formula	space group	case	functional	remark	result
Y<sub>2</sub>Mo<sub>3</sub>O<sub>12</sub>	P-42<sub>1</sub>m, no. 113	C substituting for O (CO), 4e site (0.37, 0.87, 0.69)	r²SCAN with HSE06 band edges	further charges may be stable	no-phonon line energy for hole trapping by the defect in charge state +1 2.74 eV; Franck-Condon shift d<sub>FC</sub> for capture of a hole by a center of charge +1 1.63 eV; average vibrational quantum for hole capture by a center of charge +1 61 meV; classical hole capture barrier (q = +1) 0.19 eV; luminescence band maximum for radiative capture of a hole by the defect with charge +1 1.11 eV; full width at half maximum of the emission band at room temperature for hole capture at charge +1 0.82 eV
Ta6Te3S	Amm2	-3% uniaxial strain along [010], other dimensions held	rVV10	-	lowest zone-center optical phonon frequency (negative if imaginary) 44.17 cm⁻¹